First-principles data

Calculations on electrons in ZnBaPF (P4/nmm) with r2SCAN+SOC (remark: The undoped crystal's own electrons and holes change the coefficient by 10 μV/K or more up to 10¹⁸ per cm³ at 900 K, and the second set's often at heavier doping and lower temperature too. Those values hang on the gap, and on giving electrons and holes the same relaxation time. r2SCAN usually makes a gap too narrow. HSE06 gives these bands a gap of 1.19 eV) yield a thermopower at 900 K for a doping level of 1e+18 cm⁻³ of -284 uV/K, a thermopower at 900 K for a doping level of 1e+19 cm⁻³ of -310 uV/K and a thermopower at 900 K for a doping level of 1e+20 cm⁻³ of -130 uV/K.

Calculations on ordered Sr0.5Ca0.5Mg2Al2N4 (P1) with DD-RSH-CAM yield a computed E_gap of 3.93 eV.

Calculations on BaNbP2O8 (C2/m) with r2SCAN shifted to the HSE06 gap yield a n at 589 nm along the indicatrix axis 28° from the crystallographic c axis of 1.73, a RI (λ = 589 nm, close to the ac-plane normal) of 1.77 and a 589 nm refractive index along an indicatrix axis inclined at 33° to a of 1.80.

With r2SCAN with HSE06 band edges, we obtain for 4H-SiC (000-1) contacted by MoSi2 (remark: this method failed its lab check) a Schottky barrier Φn of 1.47 eV and a Schottky barrier Φp of 1.67 eV. In experiments on MoSi2 on SiC (6H), the Schottky barrier for electrons is 1 eV ((000-1) face, n-type, C-face, as-deposited contact).

With r²SCAN, we obtain for Mn4NbHf (F-43m) a maximum sphere-projected spin moment of 3.13 Bohr magnetons and a total energy of the lowest non-AM ordering minus that of the lowest AM ordering of -15 meV per magnetic atom.

With G0W0 from r2SCAN, with spin-orbit coupling where it matters, at 300 K, we obtain for t-HfO2 a valence-band density of states mass from G₀W₀ of 6.11 mₑ.

Calculations on ZnBe2Se3 (Cc) with GW (G0W0 from r2SCAN) yield a computed direct gap Eg^dir of 4.42 eV, a quasiparticle weight at the valence band maximum of 0.80, a Z factor at the conduction band edge of 0.82, a bandgap calculated with spin–orbit coupling (SOC) of 4.03 eV and a computed minimum vertical band gap in the presence of SOC of 4.42 eV.

Calculations on MoZr4C4 (I4/m) with r²SCAN yield a spread of SC gap Δ(k) over the FS, r2SCAN of 78 %, a clean-limit coherence length (r2SCAN) of 250 nm, a London magnetic penetration depth of the defect-free crystal from r2SCAN of 62 nm, a λep⟨(ħω)²⟩ with the r²SCAN functional of 854 meV² and an α²F-weighted log-average phonon energy from r2SCAN of 30.9 meV.

Calculations on PbCa2SrTe4 (P2/m) with r²SCAN yield an enthalpy of formation of -1.58 eV per atom.

With r²SCAN, we obtain for AlFeV2 (I4/mmm) a reflectance at 450 nm of 56 %, a reflectance at 550 nm of 52 %, a reflectance at 633 nm of 54 % and a reflectance at 650 nm of 55 %.

Calculations on Al_Be in ordered BeSn0.5Si0.5As2 (I-4) (2c position, (x, y, z) = (0, 0.5, 0.25), growth chemical potentials minimizing the defect's E_form) with r2SCAN with HSE06 band edges yield a formation energy in the +1 charge state with the Fermi level at the valence band maximum of -0.30 eV and a formation energy in the 0 charge state with the Fermi level at the valence band maximum of 0.99 eV.

With r2SCAN+rVV10 with HSE06 band edges, we obtain for monoclinic SrNb2O6 (010) with a cubic Si (110) overlayer a hole barrier from Si into SrNb2O6 of 3.69 eV and an electron barrier from SrNb2O6 into Si of 0.30 eV.

With r²SCAN, we obtain for TiRb2O3 (Cmce) (at T = 300 K) a κph ∥ a of 1.8 W/(m K), a lattice thermal conductivity κl in the b direction of 0.88 W/(m K) and a lattice thermal conductivity along the c axis of 0.90 W/(m K).

With r²SCAN, we obtain for Cu5Rh5La2 (Pmmm) a distance between nearest copper atoms of 2.50 Å, a nearest-neighbour Rh–Cu distance of 2.52 Å and a nearest-neighbour La–Cu distance of 2.99 Å.

Calculations on Na2V3Br8 (R-3m) with r2SCAN+U+rVV10 yield a hole effective mass in the ab plane of 14 mₑ.

Calculations on a monoclinic Ta2Se3 (10-1)/tetragonal BaTiO3 (110) stack with r2SCAN+rVV10 yield a minimum interfacial distance of 2.13 Å and a potential step due to the interface dipole of 0.66 eV.

Calculations on a-Si0.81P0.19O2.1 with r²SCAN (remark: a learned potential made the glass) yield an ε(0) of 4.05.

Calculations on O_N in C8H8Cu2N8 (P2_1/c) (4e (0.06, 0.2, 0.72)) with r2SCAN+rVV10 with HSE06 band edges yield an E_ZPL (hole capture, initial charge 0) of 2.39 eV, a relaxation energy for hole capture in charge state 0 of 0.70 eV, an average phonon energy ⟨ħω⟩ for hole trapping at a defect of charge 0 of 103 meV, a classical NMP hole-capture barrier (initial charge state 0) of 1.03 eV, a luminescence peak if a centre of charge 0 captures a hole radiatively of 1.69 eV and a full width at half maximum of the emission band at 300 K for hole capture at charge 0 of 0.64 eV.

With r2SCAN with HSE06 band edges, we obtain for Cl_O in WCu2O4 (P-1) (on the 2i (0.49, 0.45, 0.66) site) an E_ZPL (hole capture, initial charge 0) of 1.26 eV, a relaxation energy for hole capture in charge state 0 of 0.35 eV, an average phonon energy ⟨ħω⟩ for hole trapping at a defect of charge 0 of 54 meV and a luminescence peak if a centre of charge 0 captures a hole radiatively of 0.91 eV.

With r2SCAN with HSE06 band edges, we obtain for Mg_Y in Y2SrO4 (Fd-3m) (growth conditions giving the lowest defect formation energy) a formation energy in the +1 charge state with the Fermi level at the valence band maximum of 2.00 eV, a formation energy in the 0 charge state with the Fermi level at the valence band maximum of 2.29 eV and a formation energy in the -1 charge state with the Fermi level at the valence band maximum of 3.46 eV.

With r²SCAN, we obtain for Sr3Co4Ga4 (I-43m) a bulk modulus of 64 GPa.

Calculations on ordered Sn0.5Ge0.5Se2 (C2) (-2% uniaxial strain parallel to [100]) with HSE06 yield a computed E_gap of 2.44 eV.

Calculations on electrons in AlZnAgF6 (P-31c) with r2SCAN+SOC yield a (S²σ/τ)_max at T = 300 K of 3.0 ×10¹⁰ W/(m K² s) and a (S²σ/τ)_max at T = 900 K of 17 ×10¹⁰ W/(m K² s).

Calculations on CrCu3S4 (P-43m) with r2SCAN+SOC yield an orbital magnetic moment of copper with spins along the a axis of 0.008 Bohr magnetons and an orbital magnetic moment of chromium with spins along the a axis of -0.021 Bohr magnetons.